Q: What does r²SCAN fit to orders give for spinel CdCr2S4 (Fd-3m, #227) (transition: Curie)?
A: The T_C^MFA (total-energy mapping) is 242 K, the magnon bandwidth W from a fit to the energies of magnetic configurations is 65 meV and the spin wave stiffness coefficient from exchange constants fitted to spin configurations is 45 meV Å².